| compound | symmetry | method | result |
|---|---|---|---|
| PdTa$_3$N | No. 63 | r2SCAN | conventional cell volume 292.6 Å³; number of atoms in the cell 20 |
| Zn$_3$TeS$_2$ | No. 119 | r2SCAN+rVV10 | conventional cell volume 265.1 Å³; number of formula units Z 2 |
| Zn$_4$HgCd$_3$Se$_8$ | No. 160 | r2SCAN | conventional cell volume (hexagonal axes) 1239 Å³; number of atoms in the cell 48 |
| SnBa$_2$Te$_2$Se$_2$ | No. 11 | r2SCAN+rVV10 | conventional cell volume 493.2 Å³; number of formula units Z 2 |
| Pt$_8$Rh$_2$Mg | No. 12 | r2SCAN | conventional cell volume (22 atoms) 329.6 Å³ |
| hexagonal lanthana | - | r2SCAN | conventional cell volume (5 atoms) 82.15 Å³ |
| fluorite-type CuAl$_2$ | - | MACE-MPA-0 (machine-learned potential) | conventional cell volume (Z = 4) 193.8 Å³ |
| La3Sc2Mg3 | Immm | r2SCAN | conventional cell volume (Z = 2) 472.8 Å³ |